Calculated properties

Sr6In5 (space group #71)
functional: DFT-r2SCAN
Sr 4d contribution to N(EF) in states per eV per Sr atom: 0.33
In 5s contribution to N(EF) in states per eV per In atom: 0.023
In 5p contribution to N(EF) in states per eV per In atom: 0.55